## MgF<sub>2</sub> in Pbcn, point defect H<sub>i</sub>
r2SCAN with HSE06 band edges results
transition level above valence band (+1/-1): 7.02 eV
transition level below conduction band (+1/-1): 2.64 eV